Computed values

| compound | space group | method | result |
|---|---|---|---|
| Ti3RuCN3 | R3m | PET-MAD-S 1.6 (machine-learned potential) | unit cell volume (hexagonal axes) 239.3 Å³; number of atoms in the cell 24; volume per atom 9.972 Å³ |
| Sc2TaFe | Imm2 | r²SCAN | unit cell volume 147.4 Å³; number of atoms in the cell 8 |
| ordered VGe0.25Sn0.75 | No. 38 | MACE-MPA-0 (machine-learned potential) | volume of the conventional unit cell (16 atoms) 324.5 Å³ |
| Co2GaTaS6 | P21/m | r2SCAN+rVV10 | volume of the conventional unit cell 341.6 Å³; number of atoms in the cell 20 |
| PtNi3Si4 | No. 6 | CHGNet 0.3.0 (machine-learned potential) | volume of the conventional unit cell (8 atoms) 103.9 Å³; volume per atom 12.99 Å³ |
| TiPt2S2Se4 | P3m1 | r2SCAN+D3(BJ) | unit cell volume (Z = 1) 185.9 Å³ |
| IrNiGe2Si2 | No. 166 | r²SCAN | volume of the conventional unit cell (hexagonal axes) 274.2 Å³; number of formula units Z 3; volume per atom 15.23 Å³ |
| CaZn4Se5 | No. 156 | HSE06 | volume of the conventional unit cell (20 atoms) 484.0 Å³ |